First-principles data

Within HSE06 fit to orders, lithium nickel iron oxide (Li2NiFe2O5) (P-1, triclinic) (transition: Curie) is found to have a mean-field Curie temperature from HSE06 energy mapping of 321 K, a paramagnetic Curie temperature θp by energy-mapping analysis with HSE06 of 47 K, a spin-wave bandwidth (HSE06, total-energy mapping) of 113 meV and a spin-wave stiffness constant from a fit to HSE06 energies of magnetic configurations of 64 meV Å².